Computed values

* P-6m2 WC(10-10) on Pmn21 Ag3PS4(010), fit 2: r2SCAN+rVV10 (remark: this method failed a lab check: work of separation) work of separation 1.07 J/m²
* CaMoO4(001) (I41/a)/ZnS(100) (F-43m) junction: r2SCAN+rVV10 work of separation 0.796 J/m², shortest distance across 2.15 Å, interface dipole -0.596 eV